Within PBEsol, Pt$_{2}$Co$_{2}$SiGe$_{3}$ [Pm, #6] is found to have a unit cell volume of 112.6 Å³, a number of formula units Z of 1 and a volume per atom of 14.08 Å³.